First-principles data

crystal, symmetry, system, functional, result
Gd₂SiO₅, "C2/c, no. 15", "(001) surface plane, Gd-terminated, with O beneath, from the bulk band edges", DFT-HSE06, E_vac − E_VBM 6.35 eV
Na₃LuF₆, "R3, no. 146", -, DFT-PBEsol, G_H 19.13 GPa; Young's modulus (Voigt–Reuss–Hill average) 49.67 GPa; elastic stiffness c11 71.77 GPa; elastic stiffness c12 34.37 GPa; elastic stiffness c13 26.87 GPa